Simulation summary

Al<sub>3</sub>Cu<sub>2</sub> in P-3m1 by EAM (force field) -> cell volume V 79.78 Å³, number of atoms in the cell 5, volume per atom 15.96 Å³
BiTeS in C2/m by optPBE-vdW -> cell volume V (Z = 4) 385.6 Å³
TiGeO<sub>4</sub> in Pnc2 by GGA-PBE -> cell volume V 120.3 Å³, number of atoms in the cell 12
CoNi<sub>12</sub>Ga<sub>2</sub>Sb in P4/mmm by r²SCAN -> cell volume V (Z = 1) 181.8 Å³, volume per atom 11.36 Å³
Ni(OH)Cl in R3m by r2SCAN+U+rVV10 -> cell volume V (hexagonal axes, 12 atoms) 145.2 Å³
Mg<sub>7</sub>H<sub>12</sub>F<sub>2</sub> in C2/m by HSE -> cell volume V 439.7 Å³, number of formula units Z 2
RbN<sub>3</sub> in P4/mmm by r²SCAN -> cell volume V 77.93 Å³, number of formula units Z 1
KSrCaNF2 in P-3m1 by r²SCAN -> cell volume V 210.4 Å³, number of atoms in the cell 12
Ce<sub>3</sub>Co<sub>2</sub>Ge<sub>7</sub> in Cmmm by r²SCAN -> cell volume V (24 atoms) 451.7 Å³
Al<sub>4</sub>AsSb<sub>3</sub> in I-42m by r²SCAN -> cell volume V 442.9 Å³, number of atoms in the cell 16
Hg<sub>2</sub>Sb<sub>2</sub>O<sub>7</sub> in Fd-3m by GGA-PBEsol -> cell volume V 1127 Å³, number of atoms in the cell 88
La<sub>2</sub>N in R-3m by r2SCAN+rVV10 -> cell volume V (hexagonal axes, 9 atoms) 235.7 Å³, volume per atom 26.19 Å³
YAuO<sub>2</sub> in R-3m by MACE-MPA-0 (machine-learned potential) -> cell volume V (hexagonal axes) 205.0 Å³, number of atoms in the cell 12
CsI2In in C2/c by LDA (remark: doubtful: it relaxed to a cell whose proportions differ from the given one's by over 8%) -> cell volume V (16 atoms) 691.9 Å³
Rh<sub>3</sub>CuNi<sub>4</sub> in Cmmm by GGA-PBEsol -> cell volume V 188.2 Å³, number of formula units Z 2, volume per atom 11.76 Å³
Pb<sub>2</sub>SbNbO<sub>6</sub> in Pmm2 by rev-vdW-DF2 -> cell volume V 162.8 Å³, number of atoms in the cell 10, volume per atom 16.28 Å³